Computed values

[HSE06] BaPbAl₄O₈ in P2₁: maximum directional lattice thermal conductivity κ_lat at T = 300 K with the HSE06 hybrid functional = 1.92 W m⁻¹ K⁻¹